Computed values

Within mBEEF, cubic PdV7 (#229) is found to have a volume of the unit cell (16 atoms) of 212.2 Å³.
Within DFT-PBE, orthorhombic AgTe (#62) is found to have a unit cell volume of 875.1 Å³ and a number of atoms in the cell of 32.
Mg6NAsBi2 (Fm-3m) was studied in DFT-PBEsol, where its cell volume (Z = 4) equals 818.1 Å³.
Within optB86b-vdW, hexagonal close-packed osmium is found to have a volume of the conventional unit cell (2 atoms) of 28.24 Å³.
Within rVV10, Sc4SeTe5 (R-3m) is found to have a volume of the unit cell (hexagonal axes) of 878.9 Å³, a number of formula units Z of 3 and a volume per atom of 29.30 Å³.
Within DFT-r2SCAN, tetragonal Sc8SiC5 (#82) is found to have a unit cell volume of 423.0 Å³ and a number of formula units Z of 2.
Within DFT-r2SCAN, orthorhombic Ti2SnBaO6 (#38) is found to have a unit-cell volume (20 atoms) of 257.9 Å³ and a volume per atom of 12.90 Å³.
Within PET-OMATPES (a learned potential that was trained on r²SCAN), at its own relaxed structure and not DFT's, A15 Nb3Pb (Pm-3n) is found to have a unit cell volume (8 atoms) of 154.6 Å³ and a volume per atom of 19.33 Å³.
PdPtCu2O4 (P2/m) was studied in DFT-PBEsol, where its conventional cell volume equals 88.00 Å³ and its number of atoms in the cell equals 8.
Within OFR2, In2CaGe (Fm-3m) is found to have a unit cell volume (16 atoms) of 395.9 Å³ and a volume per atom of 24.74 Å³.
orthorhombic AgAu2Ge (#38) was studied in DFT-PBEsol, where its volume of the unit cell equals 273.2 Å³ and its number of atoms in the cell equals 16.
rhombohedral VInCGe (#160) was studied in DFT-PBEsol, where its unit cell volume (hexagonal axes) equals 222.9 Å³ and its number of formula units Z equals 3.
cubic TcO2 (technetium dioxide) (#225) was studied in DFT-PBEsol, where its volume of the unit cell (12 atoms) equals 110.7 Å³.
Within DFT-PBEsol, orthorhombic Bi3Zr4Ti4Sb (#38) is found to have a unit cell volume (Z = 2) of 509.3 Å³ and a volume per atom of 21.22 Å³.
Within DFT-r2SCAN, hexagonal ZnLaMg2P3 (#194) is found to have a unit-cell volume (14 atoms) of 317.1 Å³.
Within MACE-MPA-0 (machine-learned potential), orthorhombic Fe3Sr2O5 (#71) is found to have a unit cell volume (Z = 2) of 272.3 Å³.
Within DFT (LDA), tetragonal AgHf (#129) is found to have a unit-cell volume (Z = 2) of 72.55 Å³.
Within DFT-HSE06, cubic Zn3CdSe4 (#215) is found to have a cell volume V of 196.2 Å³ and a number of atoms in the cell of 8.
Within DFT-r2SCAN, monoclinic CaLaO3F (#8) is found to have a volume of the unit cell (Z = 2) of 172.1 Å³.
Within optB86b-vdW, MoN2 (P63/mmc) is found to have a volume of the unit cell (Z = 2) of 56.66 Å³ and a volume per atom of 9.443 Å³.
triclinic W8Ca7RaO32 (#1) was studied in r²SCANh, where its unit cell volume equals 649.4 Å³, its number of formula units Z equals 1 and its volume per atom equals 13.53 Å³.
Cu2HgTiSSe3 (Cm) was studied in CAM-B3LYP, where its unit cell volume (16 atoms) equals 372.1 Å³.
Within PET-OMat-S (machine-learned potential), monoclinic NiPdSi2 (#4) is found to have a unit-cell volume (8 atoms) of 104.2 Å³.
cubic BAs (F-43m) was studied in DFT (LDA), where its cell volume (8 atoms) equals 106.0 Å³.
Within PBE+D3(BJ), W3MoS4Te4 (Pm) is found to have a cell volume V of 258.6 Å³, a number of formula units Z of 1 and a volume per atom of 21.55 Å³.
Within PBE+D3(BJ), tsumoite (bismuth monotelluride) is found to have a volume of the conventional unit cell of 404.0 Å³ and a number of atoms in the cell of 12.
CdSnAs2 (R-3m) was studied in optB88-vdW, where its cell volume (hexagonal axes, 12 atoms) equals 292.0 Å³.
Within DFT-r2SCAN, hexagonal Sn4GaDy3 (#174) is found to have a volume of the unit cell (8 atoms) of 203.6 Å³ and a volume per atom of 25.45 Å³.
cubic PdSe (palladium(II) selenide) (#225) was studied in rVV10, where its cell volume V (Z = 4) equals 153.4 Å³.
Within r²SCAN+rVV10, triclinic InCuAsO3I (#2) is found to have a volume of the unit cell (28 atoms) of 522.5 Å³.
monoclinic SnPt2O6 (#12) was studied in DFT-HSE06, where its unit cell volume equals 1184 Å³ and its number of formula units Z equals 10.
monoclinic Sc3PS2 (#15) was studied in DFT-r2SCAN, where its unit cell volume equals 436.0 Å³ and its number of atoms in the cell equals 24.